r2SCAN with HSE06 band edges run on crystalline Cr3Mo/ZrO2 (remark: a learned potential made the glass; doubtful) finished: EF − Ev at the interface = 3.907 eV
r2SCAN with HSE06 band edges run on BaTa on amorphous Al2O3 (remark: a learned potential made the glass; doubtful) finished: EF − Ev at the interface = 5.11 eV
r2SCAN with HSE06 band edges run on largely disordered Rh3Zr/ZrO2, with 7 O/nm² at the interface (remark: a learned potential made the glass; doubtful) finished: EF − Ev at the interface = 3.111 eV
r2SCAN+rVV10 with HSE06 band edges run on monolayer BiOCl on TiN(100) (remark: this method failed a lab check: a barrier's change between two contacts, against spectra) finished: EF − Ev at the interface = 4.12 eV
r2SCAN with hybrid band edges run on GaN–Ti0.9B0.1O1.19N0.51 interface (remark: a learned potential made the glass) finished: hole injection barrier = -0.121 eV
r2SCAN with HSE06 band edges run on Ti3Tl/Al2O3 (remark: a learned potential made the glass; doubtful) finished: EF − Ev at the interface = 4.484 eV
r2SCAN with hybrid band edges run on GaN–Si0.7Sc0.3O1.85 interface (remark: a learned potential made the glass) finished: hole injection barrier = 1.762 eV
r2SCAN with HSE06 band edges run on Sr3Ba/HfSiO4 (remark: a learned potential made the glass; doubtful) finished: EF − Ev at the interface = 5.19 eV